Computed values

We ran r2SCAN+U shifted to the HSE06 gap on orthorhombic Mn₂PbCaF₈ in Cmmm and found that its refractive index at 589 nm for light polarized along a is 1.57, its refractive index for 589 nm light polarised parallel to the b-axis is 1.57 and its refractive index for 589 nm light polarised parallel to the c-axis is 1.59.
We ran r2SCAN+U on monoclinic Ti₂LiO₄ in C2/m and found that its energy above the convex hull is 39 meV atom⁻¹ and its density ρ is 3.66 g/cm^3.
When orthorhombic SnGe₂SiO₈ in Cmmm (+1.6% uniaxial strain along [010], other dimensions held) is calculated with DFT-LDA, the directionally averaged hole effective mass (harmonic mean) is 1.405 mₑ.
When orthorhombic UPO₄Cl in Cmcm is calculated with r2SCAN+U shifted to the HSE06 gap, the refractive index at 589 nm for light polarized along a is 1.97, the refractive index for 589 nm light polarised parallel to the b-axis is 1.86 and the refractive index for 589 nm light polarised parallel to the c-axis is 1.81.
We ran r²SCAN on monoclinic IrRh₂Rb₃Se₆ in C2/m and found that its average volume of rubidium atoms by Bader partitioning is 26.5 Å3, its average volume of rhodium atoms by Bader partitioning is 16.8 Å3, its average volume of iridium atoms by Bader partitioning is 18.9 Å3 and its average volume of selenium atoms by Bader partitioning is 26.2 Å3.
When trigonal ZnMg₂Sb₂ in P3m1 is calculated with r2SCAN shifted to the HSE06 gap, the zero-frequency electronic refractive index is 3.75, the optical dielectric constant is 14.1, the refractive index n (λ = 589 nm) is 4.74, the double refraction at long wavelengths is 0.166, the optical anisotropy Δn (589 nm) is 0.421 and the direct absorption onset at α = 1 μm⁻¹ is 1.39 eV.
We ran r2SCAN+rVV10 on tetragonal ZnHgTe₂ in P-4m2 and found that its Hg-projected mean phonon frequency is 62 cm⁻¹, its Zn-projected mean phonon frequency is 133 cm⁻¹ and its Te-projected mean phonon frequency is 113 cm⁻¹.
When hexagonal Zr₄SbAs₂P in P-6m2 is calculated with r²SCAN, the zirconium 4d density of states at the Fermi energy per eV per zirconium atom is 0.49, the antimony 5s density of states at the Fermi energy per eV per antimony atom is 0.009, the antimony 5p density of states at the Fermi energy per eV per antimony atom is 0.063, the arsenic 4s density of states at the Fermi energy per eV per arsenic atom is 0.001, the arsenic 4p density of states at the Fermi energy per eV per arsenic atom is 0.038 and the phosphorus 3p density of states at the Fermi energy per eV per phosphorus atom is 0.043.
We ran DFT-LDA on tetragonal MgAs₂ in I4₁22 and found that its directionally averaged hole effective mass (harmonic mean) is 0.239 mₑ, its arithmetic mean of the Voigt and Reuss shear moduli is 17.84 GPa, its isotropic Young's modulus in the Voigt–Reuss–Hill (VRH) scheme is 47.15 GPa, its elastic tensor component C11 is 50.07 GPa and its elastic tensor component C12 is 39.76 GPa.
When MgPt3O6 in Cmmm (at 300 K) is calculated with r²SCAN, the phonon frequency at 50% of cumulative κ_lat (grain size 100 nm) is 109 cm⁻¹ and the phonon frequency at 90% of cumulative κ_lat (grain size 100 nm) is 248 cm⁻¹.
When orthorhombic TeS₇Cl₂ in Pnma is calculated with r2SCAN+rVV10, the m_e* is 2.40 mₑ.
We ran HSE on CdAl2O4 in P-42m and found that its enthalpy of formation is -2.44 eV atom⁻¹. Experimentally, CdAl2O4 (phase not stated) has a formation enthalpy of -458.8 kcal/mol, or -2.842 eV/atom (298 K).